According to r²SCAN+rVV10, In4SiTe4 [Pa-3] has a volume of the conventional unit cell of 2303 Å³ and a number of atoms in the cell of 72. According to HISS, Ga4NAs3 [Amm2] has a cell volume (16 atoms) of 308.1 Å³. According to r2SCAN, La4Ni2Ga5 [P2/m] has a unit-cell volume of 258.3 Å³, a number of formula units Z of 1 and a volume per atom of 23.48 Å³. According to r²SCAN+U, Sr2CrNbO6 [C2/m] has a unit cell volume (20 atoms) of 245.2 Å³. According to HSE06, Ni12AlP3 [P4/mmm] has a cell volume of 166.4 Å³ and a number of formula units Z of 1. At the r2SCAN level, cubic ZrO2 [Fm-3m] shows a unit cell volume (Z = 4) of 131.9 Å³ and a volume per atom of 10.99 Å³. At the r2SCAN level, Nb2CoSi2 [C2/m] shows a unit cell volume (20 atoms) of 283.0 Å³. At the r²SCAN+D3(BJ) level, TeO2 [Pmc21] shows a unit-cell volume (12 atoms) of 183.8 Å³. At the r2SCAN level, Li4CaIn2GeTe4S4 [P-42m] shows a cell volume of 437.8 Å³, a number of formula units Z of 1 and a volume per atom of 27.36 Å³. According to HISS, B5N2SbPAs [Cm] has a volume of the conventional unit cell of 206.8 Å³ and a number of atoms in the cell of 20. According to r²SCAN+rVV10, RbAgSe [P63/mmc] has a conventional cell volume of 172.9 Å³, a number of atoms in the cell of 6 and a volume per atom of 28.82 Å³. At the r2SCAN level, Heusler TaCo2Sn (remark: doubtful) shows a unit cell volume (16 atoms) of 233.1 Å³. According to r2SCAN, Cs2AgBiCl6 double perovskite [Fm-3m] has a cell volume V of 1266 Å³ and a number of atoms in the cell of 40. At the rev-vdW-DF2 level, orthorhombic Sb2S3 shows a volume of the unit cell of 489.2 Å³, a number of atoms in the cell of 20 and a volume per atom of 24.46 Å³. According to HSEsol, Cs2PbSnI6 [Fm-3m] has a unit cell volume of 1918 Å³, a number of atoms in the cell of 40 and a volume per atom of 47.95 Å³. At the PBEsol level, Hf2ZrTiN4 [P-6m2] shows a cell volume of 88.09 Å³, a number of formula units Z of 1 and a volume per atom of 11.01 Å³.